Computed values

According to r2SCAN, YAgS2 (P21/c) has a clamped-ion dielectric permittivity ε(∞) of 6.51, a lowest optic-mode frequency ω_opt,min of 23 cm^-1, a top of the phonon spectrum at Γ with the LO–TO correction applied of 339 cm^-1 and an in-phase vibration frequency of Ag and its periodic replicas of 84 cm^-1. At the r2SCAN level, NaCu3S2 (C2/m) shows a clamped-ion dielectric permittivity ε(∞) of 8.05. At the r2SCAN level, PbBrCl3 (P2_1/m) shows a clamped-ion dielectric permittivity ε(∞) of 4.61. According to r2SCAN, RbLiHfTe3 (P2_1/m) has a clamped-ion dielectric permittivity ε(∞) of 6.87, a lowest optic-mode frequency ω_opt,min of 33 cm^-1, a top of the phonon spectrum at Γ with the LO–TO correction applied of 361 cm^-1, a largest principal refractive index of 3.01 and a maximum principal value of the hafnium Born effective charge tensor of 7.51 e. At the HSE06 level, Rb2Ti6O13 (C2/m) shows a clamped-ion dielectric permittivity ε(∞) of 3.40, a lowest zone-center optical phonon frequency of 42 cm^-1 and a top of the phonon spectrum at Γ with the LO–TO correction applied of 997 cm^-1. According to r2SCAN, KIn2F7 (Cmmm) has a clamped-ion dielectric permittivity ε(∞) of 2.20, a lowest zone-center optical phonon frequency of 54 cm^-1 and a top of the phonon spectrum at Γ with the LO–TO correction applied of 611 cm^-1. According to r2SCAN, KLaF4 (P4/mmm) has a clamped-ion dielectric permittivity ε(∞) of 2.22, a lowest optic-mode frequency ω_opt,min of 121 cm^-1 and a highest phonon frequency of 412 cm^-1. According to HSE06, CsK2BiF6 (Pmmm) has a clamped-ion dielectric permittivity ε(∞) of 2.25, a lowest optic-mode frequency ω_opt,min of 37 cm^-1 and a highest phonon frequency of 373 cm^-1.